HSE06 run on α-quartz SiO2 (space group P3221), C on O's site next to a vacancy of O (remark: C_O–v_O(-2) has rearranged away from the named sites) finished: complex binding energy (energy released on pairing) for Fermi level at the conduction band minimum = 1.10 eV
HSE06 run on 4H-carborundum (space group P63mc), phosphorus–vacancy complex (P_Si–V_Si) (remark: P_Si–v_Si can rearrange into a lower defect; v_Si can rearrange into a lower defect) finished: complex binding energy (energy released on pairing) for Fermi level in the middle of the gap = 0.59 eV, complex binding energy (energy released on pairing) for neutral pair from neutral constituents = 2.43 eV
r2SCAN run on InGaZnO4 (space group P2/m), Si on Ga's site next to Sn on Ga's site, an ordered alloy finished: complex binding energy (energy released on pairing) for Si_Ga⁺¹ + Sn_Ga⁺¹ → (Si_Ga-Sn_Ga)⁺² = -0.31 eV
r2SCAN run on bixbyite diindium trioxide (space group Ia-3), magnesium–tungsten complex (Mg_In–W_In) finished: complex binding energy (energy released on pairing) for Mg_In⁻¹ + W_In⁺³ → (Mg_In-W_In)⁺² = 1.27 eV
HSE06 run on beta-Ga2O3 (space group C2/m), Hf on Ga's site next to N on O's site finished: complex binding energy (energy released on pairing) for Fermi level at the host's own trapped hole's level = -2.39 eV, complex binding energy (energy released on pairing) for Fermi level in the middle of the gap = 0.04 eV, complex binding energy (energy released on pairing) for Fermi level at the conduction band minimum = 0.42 eV, complex binding energy (energy released on pairing) for neutral pair from neutral constituents = 2.13 eV
PBE0 run on ferroelectric orthorhombic hafnium(IV) oxide, hafnium–oxygen divacancy (V_Hf–V_O) (remark: the host may rearrange around v_Hf–v_O(+1); the host may rearrange around v_Hf(-1); v_Hf can rearrange into a lower defect) finished: complex binding energy (energy released on pairing) for V_Hf⁻¹ + V_O⁺² → (V_Hf-V_O)⁺¹ = 1.79 eV
r2SCAN run on beta-trisilicon tetranitride, oxygen–oxygen complex (O_N–O_N) (remark: the host may rearrange around O_N–O_N(-2); the host may rearrange around O_N(-1)) finished: complex binding energy (energy released on pairing) for O_N⁻¹ + O_N⁻¹ → (O_N-O_N)⁻² = 0.61 eV
HSE06 run on h-BN (space group P63/mmc), Mg on B's site next to a vacancy of B (remark: Mg_B–v_B(+1) can rearrange into a lower defect; Mg_B–v_B can rearrange into a lower defect; v_B can rearrange into a lower defect) finished: complex binding energy (energy released on pairing) for Mg_B⁺¹ + V_B⁰ → (Mg_B-V_B)⁺¹ = 3.28 eV
PBE0 run on alpha-Al2O3 (space group R-3c), F on O's site next to Ti on Al's site finished: complex binding energy (energy released on pairing) for F_O⁺¹ + Ti_Al⁺¹ → (F_O-Ti_Al)⁺² = -0.52 eV, complex binding energy (energy released on pairing) for F_O⁺¹ + Ti_Al⁰ → (F_O-Ti_Al)⁺¹ = 0.08 eV, complex binding energy (energy released on pairing) for F_O⁺¹ + Ti_Al⁻¹ → (F_O-Ti_Al)⁰ = 0.84 eV, complex binding energy (energy released on pairing) for F_O⁻¹ + Ti_Al⁻¹ → (F_O-Ti_Al)⁻² = 0.83 eV
PBE0 run on hafnium zirconate (space group Pc), scandium–tantalum complex (Sc_Hf–Ta_Hf), ordered alloy (remark: some electrons of Sc_Hf–Ta_Hf(-5) may be the host's own; some electrons of Ta_Hf(-4) may be the host's own) finished: complex binding energy (energy released on pairing) for Sc_Hf⁻¹ + Ta_Hf⁻⁴ → (Sc_Hf-Ta_Hf)⁻⁵ = -0.39 eV
HSE06 run on hexagonal lanthanum sesquioxide, nitrogen–strontium complex (N_O–Sr_La) finished: complex binding energy (energy released on pairing) for N_O⁰ + Sr_La⁻¹ → (N_O-Sr_La)⁻¹ = -0.01 eV, complex binding energy (energy released on pairing) for N_O⁻¹ + Sr_La⁻¹ → (N_O-Sr_La)⁻² = -0.23 eV
r2SCAN run on cubic yttrium sesquioxide, zirconium–vacancy complex (Zr_Y–V_Y) (remark: the host may rearrange around Zr_Y–v_Y(+1)) finished: complex binding energy (energy released on pairing) for Zr_Y⁺¹ + V_Y⁰ → (Zr_Y-V_Y)⁺¹ = 0.35 eV
r2SCAN run on cubic zinc telluride (space group F-43m), chlorine–chlorine complex (Cl_Te–Cl_Te) (remark: the host may rearrange around Cl_Te–Cl_Te(0); the host may rearrange around Cl_Te(-1)) finished: complex binding energy (energy released on pairing) for Cl_Te⁻¹ + Cl_Te⁺¹ → (Cl_Te-Cl_Te)⁰ = 0.81 eV
r2SCAN run on zinc-blende gallium monophosphide (space group F-43m), zinc–vacancy complex (Zn_Ga–V_Ga) (remark: the host may rearrange around Zn_Ga–v_Ga(-2); Zn_Ga–v_Ga can rearrange into a lower defect; v_Ga can rearrange into a lower defect) finished: complex binding energy (energy released on pairing) for Zn_Ga⁻¹ + V_Ga⁻¹ → (Zn_Ga-V_Ga)⁻² = -0.20 eV
HSE06 run on CuAu-I ordered As2GaIn, beryllium–vacancy complex (Be_Ga–V_Ga), ordered alloy (remark: Be_Ga–v_Ga can rearrange into a lower defect; v_Ga can rearrange into a lower defect) finished: complex binding energy (energy released on pairing) for Fermi level in the middle of the gap = -0.15 eV, complex binding energy (energy released on pairing) for Fermi level at the conduction band minimum = -0.39 eV
r2SCAN run on fluorite calcium difluoride, oxygen–vacancy complex (O_F–V_Ca) (remark: O_F–v_Ca(+1) can rearrange into a lower defect; the host may rearrange around O_F–v_Ca(+1); O_F–v_Ca can rearrange into a lower defect; the host may rearrange around O_F(+1); the host may rearrange around v_Ca(0)) finished: complex binding energy (energy released on pairing) for O_F⁺¹ + V_Ca⁰ → (O_F-V_Ca)⁺¹ = 3.09 eV
PBE0 run on rhombohedral lanthanum aluminium oxide, magnesium–hydrogen complex (Mg_Al–H_i) (remark: a level of Mg_Al–H_i may be missing) finished: complex binding energy (energy released on pairing) for Mg_Al⁺¹ + H_i⁺¹ → (Mg_Al-H_i)⁺² = 0.18 eV, complex binding energy (energy released on pairing) for Mg_Al⁰ + H_i⁺¹ → (Mg_Al-H_i)⁺¹ = 0.31 eV, complex binding energy (energy released on pairing) for Mg_Al⁻¹ + H_i⁺¹ → (Mg_Al-H_i)⁰ = 0.40 eV, complex binding energy (energy released on pairing) for Mg_Al⁻¹ + H_i⁻¹ → (Mg_Al-H_i)⁻² = 0.09 eV
HSE06 run on diamond cubic elemental silicon (space group Fd-3m), platinum–sodium complex (Pt_Si–Na_i) finished: complex binding energy (energy released on pairing) for Fermi level at the valence band maximum = -0.16 eV, complex binding energy (energy released on pairing) for Fermi level in the middle of the gap = 0.28 eV, complex binding energy (energy released on pairing) for Fermi level at the conduction band minimum = 0.84 eV, complex binding energy (energy released on pairing) for neutral pair from neutral constituents = 0.85 eV
HSE06 run on monoclinic zirconium(IV) oxide, carbon–fluorine complex (C_O–F_i) (remark: C_O–F_i(0) can rearrange into a lower defect; the host may rearrange around C_O–F_i(0); C_O–F_i can rearrange into a lower defect; the host may rearrange around F_i(0); F_i can rearrange into a lower defect) finished: complex binding energy (energy released on pairing) for neutral pair from neutral constituents = 3.59 eV
r2SCAN run on HfSiO4 (space group I41/amd), Si on Hf's site next to Y on Hf's site (remark: the host may rearrange around Si_Hf–Y_Hf(+1); the host may rearrange around Si_Hf(+2)) finished: complex binding energy (energy released on pairing) for Si_Hf⁺² + Y_Hf⁻¹ → (Si_Hf-Y_Hf)⁺¹ = 0.73 eV
r2SCAN run on zinc-blende GaAs (space group F-43m), O on As's site next to a vacancy of As (remark: the host may rearrange around O_As–v_As(+2); O_As–v_As can rearrange into a lower defect; v_As can rearrange into a lower defect) finished: complex binding energy (energy released on pairing) for O_As⁺¹ + V_As⁺¹ → (O_As-V_As)⁺² = 0.38 eV
PBE0 run on rutile germanium(IV) oxide (space group P42/mnm), silicon–vacancy complex (Si_Ge–V_O) finished: complex binding energy (energy released on pairing) for Si_Ge⁰ + V_O⁺² → (Si_Ge-V_O)⁺² = 0.25 eV, complex binding energy (energy released on pairing) for Si_Ge⁰ + V_O⁰ → (Si_Ge-V_O)⁰ = 0.12 eV
HSE06 run on B1 magnesium monoxide, boron–vacancy complex (B_Mg–V_Mg) finished: complex binding energy (energy released on pairing) for Fermi level at the valence band maximum = 0.70 eV, complex binding energy (energy released on pairing) for Fermi level in the middle of the gap = 1.87 eV, complex binding energy (energy released on pairing) for neutral pair from neutral constituents = 6.39 eV
HSE06 run on molybdenite (moly disulfide) (space group P63/mmc), chlorine–vacancy complex (Cl_S–V_S) finished: complex binding energy (energy released on pairing) for Fermi level in the middle of the gap = 0.50 eV, complex binding energy (energy released on pairing) for Fermi level at the conduction band minimum = 0.54 eV, complex binding energy (energy released on pairing) for neutral pair from neutral constituents = 0.67 eV
r2SCAN run on zinc-blende indium monophosphide (space group F-43m), cadmium–nitrogen complex (Cd_In–N_P) finished: complex binding energy (energy released on pairing) for Cd_In⁻¹ + N_P⁰ → (Cd_In-N_P)⁻¹ = 0.10 eV
r2SCAN run on cubic gallium(III) antimonide, beryllium–tellurium complex (Be_Ga–Te_Sb) finished: complex binding energy (energy released on pairing) for Be_Ga⁻¹ + Te_Sb⁺¹ → (Be_Ga-Te_Sb)⁰ = 0.34 eV
PBE0 run on tetragonal zirconium(IV) silicate (space group I41/amd), phosphorus–hydrogen complex (P_Si–H_i) finished: complex binding energy (energy released on pairing) for P_Si⁺¹ + H_i⁺¹ → (P_Si-H_i)⁺² = -0.34 eV, complex binding energy (energy released on pairing) for P_Si⁺¹ + H_i⁻¹ → (P_Si-H_i)⁰ = 0.57 eV, complex binding energy (energy released on pairing) for P_Si⁻¹ + H_i⁻¹ → (P_Si-H_i)⁻² = 0.15 eV
HSE06 run on cuprite red copper oxide, chlorine–magnesium complex (Cl_O–Mg_Cu) (remark: Cl_O–Mg_Cu(0) can rearrange into a lower defect; Cl_O–Mg_Cu can rearrange into a lower defect) finished: complex binding energy (energy released on pairing) for Fermi level in the middle of the gap = 0.40 eV, complex binding energy (energy released on pairing) for neutral pair from neutral constituents = 1.33 eV
HSE06 run on zinc-blende GeSi, antimony–vacancy complex (Sb_Si–V_Ge), ordered alloy (remark: Sb_Si–v_Ge(0) can rearrange into a lower defect; Sb_Si–v_Ge can rearrange into a lower defect; v_Ge(0) can rearrange into a lower defect) finished: complex binding energy (energy released on pairing) for Fermi level at the valence band maximum = 0.87 eV, complex binding energy (energy released on pairing) for neutral pair from neutral constituents = 1.97 eV